Simulation summary

TiSb4 (Ibam) / LDA / volume: 24.2 Å³/atom
Ti5Co3 (P4/mmm) / r²SCAN / density of states at the Fermi level: 0.65 per eV per atom